DFT results

crystal & symmetry & theory & main component V$_{zz}$ of the EFG tensor at Nb [×10²¹ V/m²] & EFG asymmetry parameter η at the Nb site & abs(C$_Q$) for Nb [MHz] & highest pure quadrupole resonance frequency of niobium [MHz] \\
\hline
LiAc2NbO6 & P21/c & r2SCAN & 1.08 & 0.97 & 8.33 & 1.28 \\